According to r²SCAN with the coupling to phonons, orthorhombic Mo3Al2Si4 (C222, No. 21) (spin-orbit: if heavy) has a Sommerfeld coefficient γ in r2SCAN, with any correction for spin-orbit coupling of 14.45 mJ/(mol K²).

At the r²SCAN with the coupling to phonons level, hexagonal Rh2B (P63/mmc, No. 194) (spin-orbit: if heavy) shows a Sommerfeld coefficient γ in r2SCAN, with any correction for spin-orbit coupling of 7.97 mJ/(mol K²).

At the r²SCAN with the coupling to phonons level, ZrNi5B2 (Immm) shows a Sommerfeld coefficient γ in r2SCAN, with any correction for spin-orbit coupling of 8.42 mJ/(mol K²).

At the r²SCAN with the coupling to phonons level, alpha-ZrSi (Pnma, No. 62) shows a Sommerfeld coefficient γ in r2SCAN, with any correction for spin-orbit coupling of 1.18 mJ/(mol K²).

According to r²SCAN with the coupling to phonons, orthorhombic Nb3C (Pmmn, No. 59) has a Sommerfeld coefficient γ in r2SCAN, with any correction for spin-orbit coupling of 5.95 mJ/(mol K²).

According to r²SCAN with the coupling to phonons, orthorhombic La3Al2 (Imm2, No. 44) (spin-orbit: if heavy) has a Sommerfeld coefficient γ in r2SCAN, with any correction for spin-orbit coupling of 10.33 mJ/(mol K²).

At the Eliashberg theory (on r²SCAN's linear response, with PBEsol's spin-orbit correction) level, Rh3Cu2Sb (P-3m1) shows a Sommerfeld coefficient γ in r2SCAN, with any correction for spin-orbit coupling of 10.45 mJ/(mol K²), a superconducting temperature by anisotropic Eliashberg theory in r2SCAN, with any correction for spin-orbit coupling of 0.0 K, an electron-phonon coupling λ of 0.16, a superconducting temperature by isotropic Eliashberg theory in r2SCAN, with any correction for spin-orbit coupling of 0.0 K, a product of λ and the phonons' mean square energy in r2SCAN, with any correction for spin-orbit coupling of 45 meV² and a logarithmic mean energy of the phonons that couple of 13.2 meV.

At the r²SCAN with the coupling to phonons level, trigonal AsS2 (P-3m1, No. 164) (spin-orbit: if heavy) shows a Sommerfeld coefficient γ in r2SCAN, with any correction for spin-orbit coupling of 6.30 mJ/(mol K²).

At the r²SCAN with the coupling to phonons level, ScZr2Nb5Cu4 (P4/mmm) (spin-orbit: if heavy) shows a Sommerfeld coefficient γ in r2SCAN, with any correction for spin-orbit coupling of 47.06 mJ/(mol K²).

According to Eliashberg theory (on r²SCAN's linear response, with PBEsol's spin-orbit correction), cubic ScTaOs2 (Fm-3m, No. 225) has a Sommerfeld coefficient γ in r2SCAN, with any correction for spin-orbit coupling of 0.82 mJ/(mol K²), a superconducting temperature by anisotropic Eliashberg theory in r2SCAN, with any correction for spin-orbit coupling of 0.0 K, an electron-phonon coupling λ of 0.05, a superconducting temperature by isotropic Eliashberg theory in r2SCAN, with any correction for spin-orbit coupling of 0.0 K, a product of λ and the phonons' mean square energy in r2SCAN, with any correction for spin-orbit coupling of 26 meV² and a logarithmic mean energy of the phonons that couple of 19.7 meV.

According to Eliashberg theory (on r²SCAN's linear response, with PBEsol's spin-orbit correction), Sc3IrAl3Ge2 (P-62m) has a Sommerfeld coefficient γ in r2SCAN, with any correction for spin-orbit coupling of 7.30 mJ/(mol K²), a superconducting temperature by anisotropic Eliashberg theory in r2SCAN, with any correction for spin-orbit coupling of 0.0 K, an electron-phonon coupling λ of 0.28, a superconducting temperature by isotropic Eliashberg theory of 0.0 K, a product of λ and the phonons' mean square energy in r2SCAN, with any correction for spin-orbit coupling of 172 meV² and a logarithmic mean energy of the phonons that couple in r2SCAN, with any correction for spin-orbit coupling of 21.3 meV.

According to r²SCAN with the coupling to phonons, orthorhombic Al5Si (Cmmm, No. 65) has a Sommerfeld coefficient γ in r2SCAN, with any correction for spin-orbit coupling of 8.75 mJ/(mol K²).